First-principles data

Formula	Space group	Theory	Static dielectric constant ε0
HfSi2GeO8	Cmm2	r2SCAN	26.1